Calculated properties

## InTlS₂-III in P6₃/mmc, T = 300 K
r2SCAN results
lattice thermal conductivity: 1.3 W/mK
lattice thermal conductivity κl in the absence of isotopic disorder: 1.3 W/mK
phonon thermal conductivity κph in grains of size 100 nm: 1.0 W/mK
lattice component of thermal diffusivity: 0.78 mm²/s
CV: 1.63 MJ/(m³ K)
heat-capacity-weighted anharmonic linewidth (% of frequency): 6.9

## MnKPO₃F₃ in P2₁/c, T = 300 K
r2SCAN+U results
lattice thermal conductivity: 1.3 W/mK
lattice thermal conductivity κl in the absence of isotopic disorder: 1.3 W/mK
phonon thermal conductivity κph in grains of size 100 nm: 1.1 W/mK
lattice component of thermal diffusivity: 0.55 mm²/s
CV: 2.31 MJ/(m³ K)
heat-capacity-weighted anharmonic linewidth (% of frequency): 3.9

## Ca7SnN6 in Ibam, at 600 K
r2SCAN results
lattice thermal conductivity: 1.7 W/mK
lattice thermal conductivity κl in the absence of isotopic disorder: 1.7 W/mK
phonon thermal conductivity κph in grains of size 100 nm: 1.6 W/mK
lattice component of thermal diffusivity: 0.75 mm²/s
CV: 2.34 MJ/(m³ K)
heat-capacity-weighted anharmonic linewidth (% of frequency): 7.5

## GaAgTeSe in I2₁2₁2₁, T = 300 K
r2SCAN+rVV10 results
κ_lat (a axis): 0.58 W/mK
κph ∥ b: 0.64 W/mK
c-axis phonon thermal conductivity kph: 0.57 W/mK

## In2Ge2O7 in Fd-3m, at 300 K
r2SCAN results
lattice thermal conductivity: 2.6 W/mK
lattice thermal conductivity κl in the absence of isotopic disorder: 2.7 W/mK
phonon thermal conductivity κph in grains of size 100 nm: 2.3 W/mK
lattice component of thermal diffusivity: 0.91 mm²/s
CV: 2.92 MJ/(m³ K)
heat-capacity-weighted anharmonic linewidth (% of frequency): 5.5

## SnPr₂S₅ in Pbam, T = 300 K
r2SCAN results
lattice thermal conductivity: 2.2 W/mK
lattice thermal conductivity κl in the absence of isotopic disorder: 2.2 W/mK
phonon thermal conductivity κph in grains of size 100 nm: 1.8 W/mK
lattice component of thermal diffusivity: 1.3 mm²/s
CV: 1.71 MJ/(m³ K)
heat-capacity-weighted anharmonic linewidth (% of frequency): 2.6

## K₃NpO₄(OH)₂·2H₂O in P2₁/c, T = 300 K
r2SCAN results
lattice thermal conductivity: 1.0 W/mK
lattice thermal conductivity κl in the absence of isotopic disorder: 1.0 W/mK
phonon thermal conductivity κph in grains of size 100 nm: 0.97 W/mK
lattice component of thermal diffusivity: 0.48 mm²/s
CV: 2.16 MJ/(m³ K)

## CuGa5O8 in F-43m, at 600 K
r2SCAN results
lattice thermal conductivity: 2.1 W/mK
lattice thermal conductivity κl in the absence of isotopic disorder: 2.1 W/mK
phonon thermal conductivity κph in grains of size 100 nm: 1.8 W/mK
lattice component of thermal diffusivity: 0.57 mm²/s
CV: 3.73 MJ/(m³ K)
heat-capacity-weighted anharmonic linewidth (% of frequency): 6.2